Calculations on CsCl-type AgLi with DFT-PBE yield a conventional cell volume of 32.27 Å³ and a number of atoms in the cell of 2. With MACE-MPA-0 (machine-learned potential), we obtain for rhombohedral GaO3Sb (R3m) a conventional cell volume (hexagonal axes, 15 atoms) of 200.3 Å³ and a volume per atom of 13.35 Å³.